DFT results

At the hybrid DFT (HSE06) level, a chemically disordered alloy of Mg₀.₃₆₇Zn₀.₆₃₃O [No. 186] shows a calculated band gap with SOC of 3.36 eV and a calculated band gap bowing parameter of 0.52 eV.

According to hybrid DFT (HSE06), Ba₄Br₂PbTe [No. 10] has a calculated band gap with SOC of 0.00 eV.

According to hybrid DFT (HSE06), a chemically disordered alloy of AgAl₀.₁Ga₀.₉O₂ [No. 166] has a calculated band gap with SOC of 2.10 eV and a calculated band gap bowing parameter of -0.08 eV.

According to DFT (r2SCAN), InRh₂Sn [No. 123] has a calculated band gap with SOC of 0.00 eV.

At the DFT (r2SCAN) level, Pd₂PtRh [No. 194] shows a calculated band gap with SOC of 0.00 eV.

According to r2SCAN+rVV10, CuPd₂Te₆ [No. 162] has a calculated band gap with SOC of 0.00 eV.

According to DFT (r2SCAN), Ga₄Pt₆Sr [No. 187] has a calculated band gap with SOC of 0.00 eV.

According to r2SCAN+rVV10, NaAg2NpCl8 [P-1] has a calculated band gap with SOC of 0.00 eV.

At the hybrid DFT (HSE06) level, Ag₁₁CuF₇₂V₁₂ [No. 10] shows a calculated band gap with SOC of 0.08 eV.

At the hybrid DFT (HSE06) level, Ag₃BBe₆O₉ [No. 189] shows a calculated band gap with SOC of 3.17 eV, a calculated density of 5.17 g/cc and a decomposition energy (negative if stable) of 155 meV/atom.

According to hybrid DFT (HSE06), ordered SrZr₀.₂₅Ti₀.₇₅O₃ [No. 123] has a calculated band gap with SOC of 3.30 eV.

At the DFT (r2SCAN) level, InPt₆Sc₅ [No. 71] shows a calculated band gap with SOC of 0.00 eV.